Simulation summary

LDA predicts that hafnium disilicide (space group P6_222) has a volume of the conventional unit cell of 138.9 Å³ and a number of formula units Z of 3.

r2SCAN+rVV10 predicts that Mg2Pd (space group Fd-3m) has a unit-cell volume of 1723 Å³, a number of formula units Z of 32 and a volume per atom of 17.95 Å³.